Calculated properties

Task: estimate the HSE06 result for ZnSnAsP (I2$_{1}$2$_{1}$2$_{1}$).
Answer: theoretical electronic band gap 1.14 eV

Q: What does M06-2X give for Tl$_{2}$NbO$_{3}$F (I4mm) (-0.5% uniaxial strain along [100])?
A: The theoretical electronic band gap is 5.84 eV.

Task: estimate the r²SCAN result for KNd$_{2}$NbO$_{6}$ (C2/m) (remark: 4f levels left out).
Answer: theoretical electronic band gap 4.11 eV

Task: estimate the HSE06 result for Ca$_{2}$Si (P-62m).
Answer: theoretical electronic band gap 0.38 eV
Experiment gives Ca2Si (Pnma) a band gap of 0.9 eV (298 K, from conductivity slope or optical absorption edge, not stated which).

Q: What does HSE06 give for Ca$_{4}$Ir$_{4}$Ga$_{2}$SiGe (I4mm)?
A: The theoretical electronic band gap is 0.00 eV.

Q: What does HSE06 give for the (010) surface of Tl2PdClBr3 (Amm2) (20.2 Å film)?
A: The theoretical electronic band gap is 2.17 eV.

Q: What does HSE06 give for YSe (P6$_{3}$/mmc)?
A: The theoretical electronic band gap is 0.00 eV.
When YSe (Fm-3m) is measured, the band gap is 0 eV (a metal, no gap).

Q: What does G0W0 from r2SCAN, plus r2SCAN's shift by spin-orbit coupling give for Li2MoO3(TeO3) (P21/c) (on the r2SCAN structure)?
A: The theoretical electronic band gap is 5.18 eV.

Task: estimate the DD-r2SCANH with spin-orbit coupling result for As$_{2}$SeS$_{2}$ (Pnma).
Answer: theoretical electronic band gap 3.03 eV
In the lab, As2SeS2 (amorphous) shows an optical gap of 1.79 eV (298 K, photon energy where absorption coefficient is about 8 cm-1, optical transmission).

Q: What does PBEsol give for MgTiPtCu (F-43m) (on the lattice of MgTiPtPd)?
A: The theoretical electronic band gap is 0.00 eV.

Task: estimate the HSE06 result for Hf$_{2}$Co$_{2}$Ag (P4/mbm).
Answer: theoretical electronic band gap 0.00 eV

Q: What does r²SCAN give for BaLaAlO$_{4}$ (I4mm) (on the lattice of BaLaFeO4)?
A: The theoretical electronic band gap is 3.55 eV.

Task: estimate the HSE06 result for Mg$_{3}$Cu$_{2}$ZnSi$_{2}$ (P3m1).
Answer: theoretical electronic band gap 0.00 eV

Task: estimate the HSE06 result for La4Hf2TiO12 (R-3).
Answer: theoretical electronic band gap 4.65 eV

Task: estimate the HSE06 result for ZnGeO3 (R-3) (on the lattice of ZnHfO3).
Answer: theoretical electronic band gap 2.66 eV

Q: What does B3LYP give for Mg2SnO4 (I-42d)?
A: The theoretical electronic band gap is 4.17 eV.

Task: estimate the HSE06 result for Sn$_{2}$Pb$_{3}$Si$_{3}$ (Cmm2) (+0.5% biaxial strain in the (001) plane).
Answer: theoretical electronic band gap 0.00 eV

Q: What does LDA give for RhCu$_{2}$ (I4/mmm)?
A: The theoretical electronic band gap is 0.00 eV.

Q: What does HSE06 give for Na$_{2}$CaHfO$_{4}$ (P2/m)?
A: The theoretical electronic band gap is 5.34 eV.

Q: What does r²SCAN give for the Ga$_{3}$PAs$_{2}$ (1 1 0) surface (C222$_{1}$) (15.9 Å film)?
A: The theoretical electronic band gap is 1.10 eV.

Task: estimate the HSE06 result for Sn3Se2I2 (C2/m).
Answer: theoretical electronic band gap 0.88 eV

Task: estimate the DD-r2SCANH with spin-orbit coupling result for AgMg$_{2}$InSe$_{4}$ (Pmn2$_{1}$).
Answer: theoretical electronic band gap 2.70 eV

Task: estimate the r²SCAN result for La$_{2}$Rh$_{3}$Cu$_{7}$ (P2/m).
Answer: theoretical electronic band gap 0.00 eV

Task: estimate the HSE06 result for Sr2NbWO6 (Fm-3m).
Answer: theoretical electronic band gap 0.00 eV